First-principles data

ZrSbSe4 in C2/m by r2SCAN+rVV10 -> bulk modulus 32 GPa
BiSe2 in C2/m by r2SCAN+rVV10 -> elastic constant (C11) 58.8 GPa, elastic constant (C12) 26.5 GPa, elastic constant (C13) 15.7 GPa, elastic constant (C22) 64.4 GPa, elastic constant (C23) 12.9 GPa, elastic constant (C33) 66.4 GPa
rubidium lithium manganese bromide (RbLiMnBr4) in P21/m by hybrid DFT (HSE06) -> sizes of the largest moments within atomic spheres (Mn) 4.42 μB
francium nickel fluoride (Fr2NiF5) in P4/mmm by r2SCAN+U shifted to the HSE06 gap -> refractive index at long wavelengths 1.55, electronic permittivity 2.41, refractive index at 589 nm 1.57, birefringence at long wavelengths 0.039, birefringence at 589 nm 0.042, Abbe number 40
Au-Al compound AuAl in Pnma, (100) face, slab thickness = 12.4 Å by rVV10 -> surface energy 1.20 J/m2
Al0.1875Ga0.8125Sb/In0.5Al0.5As0.3125Sb0.6875 on InP0.625Sb0.375(001) by HSE06 with spin–orbit coupling -> electron barrier from the first layer into the second -0.030 eV, hole barrier from the first layer into the second 0.206 eV, theoretical first layer's gap 0.773 eV, theoretical second layer's gap 0.950 eV
CuAu-type In0.5Ga0.5P, calcium atom occupying an indium lattice site (Ca_In) by r2SCAN, against HSE06's band edges -> defect's acceptor level, above the valence-band top 0.17 eV, defect's deepest level, from the nearer band edge 0.17 eV
cesium potassium gold oxide (CsK2AuO2) in Pnma by DFT (r2SCAN) -> rms displacement at 298 K (Cs, a) 0.152 Å, rms displacement at 298 K (Cs, b) 0.172 Å, rms displacement at 298 K (Cs, c) 0.146 Å, rms displacement at 298 K (K, a) 0.145 Å, rms displacement at 298 K (K, b) 0.140 Å, rms displacement at 298 K (K, c) 0.153 Å